DFT results

When As2 Se1 Zn4 (P2/m) is calculated with r2SCAN+rVV10, the net spin moment is 0.00 Bohr magnetons per atom.
We ran r2SCAN+rVV10 on La1 Rb1 S4 V1 (P-1) and found that its net spin moment is 0.14 Bohr magnetons per atom.